AlIn2As2Sb in Imm2 by PBEsol => cell volume V 341.3 Å³, number of atoms in the cell 12, volume per atom 28.44 Å³